TaI2Br3 (No. 59)
functional: r2SCAN+rVV10
energy above the convex hull: 63 meV per atom
atomization energy per atom: 3.39 eV per atom
crystal density: 4.66 g/cm³
formation energy per atom including spin-orbit coupling: -0.776 eV per atom

NiPt2In4 (No. 166)
functional: r2SCAN meta-GGA
CIE L*: 83
a* coordinate in CIELAB color space: 0.00
CIELAB yellow-blue coordinate b*: 6
colour coordinate C* (CIELAB): 6

ScZrSi (No. 129)
functional: r2SCAN meta-GGA
calculated energy gap: 0.00 eV

Mg2Ir (No. 139)
functional: r2SCAN meta-GGA
optical dielectric constant (real part, 633 nm): -6.7
imaginary part of the relative permittivity at 633 nm: 15

Ca3Sc3ZnS8 (R-3m), Te substituting for S (6-fold site), 1 in 16
functional: r2SCAN+SOC
remark: doubtful: it includes the strain energy of another functional's geometry
substitution energy E_sub: 2.44 eV

PdCrSbO6 (No. 102), temp. 300 K
functional: r2SCAN+U
frequency at 50% cumulative lattice thermal conductivity: 104 cm^-1
frequency at 90% cumulative lattice thermal conductivity: 201 cm^-1

cubic perovskite SrNbO3 (Pm-3m), (110) surface, ending in half a plane of O over SrNbO
functional: r2SCAN meta-GGA
shift of the outer O atoms toward the vacuum, relative to the slab midplane: -0.44 Å

Cd4SnSiO8 (I-4)
functional: r2SCAN meta-GGA
remark: without LO-TO splitting
maximum zone-center phonon frequency (no LO-TO splitting): 880 cm^-1

CuPdAsO6 (No. 163)
functional: r2SCAN meta-GGA
first-neighbor distance r(As–O): 1.84 Å
first-neighbor distance r(Pd–O): 1.97 Å
first-neighbor distance r(Cu–O): 2.05 Å

FeGaTeO6 (No. 163)
functional: HSE06 hybrid DFT
calculated energy gap: 3.49 eV

spinel ZnIn2O4 (No. 227)
functional: r2SCAN+rVV10
bulk modulus B0: 161 GPa

La3Ni8Ag (No. 160)
functional: r2SCAN meta-GGA
interband part of Im ε(ω) at a photon energy of 0.5 eV: 61
interband part of Im ε(ω) at a photon energy of 0.75 eV: 54
interband part of Im ε(ω) at a photon energy of 1 eV: 50
interband part of Im ε(ω) at a photon energy of 1.25 eV: 46
interband part of Im ε(ω) at a photon energy of 1.5 eV: 31
interband part of Im ε(ω) at a photon energy of 2 eV: 22

CrGa3 (No. 136)
functional: r2SCAN shifted to the HSE06 gap
refractive index in the long-wavelength limit: 4.93
high-frequency dielectric constant: 24.3
real part of the complex refractive index at 589 nm: 4.24
long-wavelength birefringence: 0.145
double refraction for 589 nm light: 0.896
direct absorption onset at α = 1 μm⁻¹: 1.06 eV

Mn2GaCrO6 (P1)
functional: HSE06 hybrid DFT
calculated energy gap: 2.57 eV

InP(111)A with a Xe(111) overlayer, fit 4
functional: r2SCAN+rVV10
ideal work of separation (W_sep): 0.219 J/m^2
minimum interfacial distance: 4.18 Å
interface dipole: -0.221 eV

Cu(NH3)Cl (No. 199)
functional: r2SCAN+rVV10
elastic tensor component C11: 31.5 GPa
elastic tensor component C12: 21.0 GPa
elastic tensor component C44: 13.1 GPa

K2UTiN4 (No. 10)
functional: r2SCAN meta-GGA
mean Bader effective charge QB of K: 0.78 e
mean Bader effective charge QB of U: 2.48 e
mean Bader effective charge QB of Ti: 2.07 e
mean Bader effective charge QB of N: -1.53 e

ordered BeZn2SeTe0.5S1.5 (No. 8)
functional: PET-OMat-S (machine-learned potential)
bulk modulus B0: 64 GPa

RaMoN3 (No. 12)
functional: r2SCAN meta-GGA
hole effective mass at 6° from the a* axis: 2.0 m0
hole mass along the b-axis: 2.2 m0
hole band mass in a direction inclined at 6° to [001]: 3.1 m0

La4FeGa3O12 (No. 2), temp. 300 K
functional: r2SCAN+U
κL: 4.4 W/(m K)
lattice thermal conductivity κl in the absence of isotopic disorder: 4.4 W/(m K)
lattice thermal conductivity at a crystallite size of 100 nm: 3.1 W/(m K)
lattice thermal diffusivity αL: 1.6 mm²/s
volumetric heat capacity at constant volume: 2.82 MJ/(m³ K)
mode-heat-capacity-weighted average anharmonic linewidth as a percentage of frequency: 3.1

ScCoPdZn (No. 216), substitutional Ni impurity at the Pd site (NiPd), substituted fraction x = 1/8
functional: DFT (PBEsol)
density of states within about 0.4 eV of the Fermi energy: 0.522 states/eV per atom

Rh5Ga2Si (Pbam)
functional: r2SCAN meta-GGA
wavelength of the reflectance dip: 670 nm
reflectivity at the dip: 59 %

K5BrO6 (C2/m)
functional: r2SCAN meta-GGA
E_f: -0.93 eV per atom

Cu2ZrS3 (No. 12)
functional: HSE06 hybrid DFT
mean bond length between the Zr site and its 9 nearest neighbours: 2.711 Å

a-C0.52Si0.25H0.23 (density 2.574 g/cm³)
functional: r2SCAN+rVV10
remark: a learned potential made the glass
κ_min (Cahill-Pohl, 300 K): 1.8 W/(m K)
κ_min (Cahill-Pohl, high-T limit): 2.9 W/(m K)
speed of sound (longitudinal): 10.3 km/s
shear sound velocity: 5.93 km/s

Ga2AlP2As (No. 8), +0.8% [100] uniaxial strain
functional: DFT (PBEsol)
remark: doubtful
ε(0): 12.7

TaC(100) on top of CdCN2(11-20)
functional: r2SCAN+rVV10 with HSE06 band edges
remark: this method failed a lab check: a barrier's change between two metals on one substrate
electron barrier height: 1.46 eV
hole barrier height: 2.13 eV

SrF2(111) with a TaSe3(10-1) overlayer
functional: r2SCAN+rVV10
minimum interfacial distance: 3.13 Å
interface dipole: -0.13 eV

Hf3Rh2C2 (No. 164)
functional: r2SCAN meta-GGA
modulus of rigidity: 78 GPa
Young's modulus E: 206 GPa

MoSeS3Cl (No. 2)
functional: r2SCAN+rVV10
average electron effective mass: 1.20 m0

LiAg3Pt2O6 (No. 12)
functional: r2SCAN meta-GGA
electron density-of-states effective mass: 0.85 m0
conduction band effective density of states Nc at 300 K: 2e+19 cm⁻³
ΔE to next CB: 0.72 eV
mh: 2.6 m0
mdh*: 5.9 m0
hole effective density of states (Nv) at 300 K: 3.6e+20 cm⁻³

NbPd2 (No. 139)
functional: r2SCAN meta-GGA
mean imaginary dielectric constant ε₂ due to interband transitions at wavelengths of 800 to 2500 nm: 18